When a (010) slab of CaTi2O5 (calcium titanium oxide) (space group Pbam) (half a plane of Ti2O2 termination above O, from the bulk band edges) is calculated with DFT (r2SCAN), the surface ionisation energy is 7.9 eV.